Computed values

When the (10-14) surface of InCrF6 (R-3) (ending in F over F and InCrF2) is calculated with r2SCAN+U, the change in distance of the outermost F atoms from the slab midplane on relaxation is 0.43 angstrom.
When CuBe4Zn3P5 (Imm2) is calculated with r2SCAN meta-GGA, the shear modulus is 53 GPa and the Young's modulus is 133 GPa.